Computed values

Compound & Symmetry & Method & Result \\
\hline
Zr$_2$GeSiO$_8$ & #35 & SevenNet-l3i5 (machine-learned potential) & volume of the unit cell 264.2 Å³; number of formula units Z 2 \\
Y4CuZn3 & P4/mmm & DFT-r2SCAN & volume of the unit cell 177.3 Å³; number of formula units Z 1 \\
Ce$_3$Ti$_2$N$_6$ & #139 & DFT-r2SCAN & volume of the unit cell 298.5 Å³; number of formula units Z 2; volume per atom 13.57 Å³ \\
C14H24Cu2O18 & P-1 & r²SCAN+rVV10 & volume of the unit cell 512.7 Å³; number of atoms in the cell 58 \\
GaB$_2$As$_2$Sb & #119 & DFT (LDA) & volume of the unit cell 209.8 Å³; number of atoms in the cell 12 \\
Mg$_3$Zn$_3$W$_2$N$_8$ & #6 & SevenNet-l3i5 (machine-learned potential) & volume of the unit cell 207.8 Å³; number of formula units Z 1 \\
Mg2SeS & Cm & PET-MAD-S 1.6 (machine-learned potential) & volume of the unit cell 587.4 Å³; number of atoms in the cell 24 \\
Yb$_3$B$_5$O$_{12}$ & #53 & DFT-r2SCAN & volume of the unit cell 729.6 Å³; number of atoms in the cell 80 \\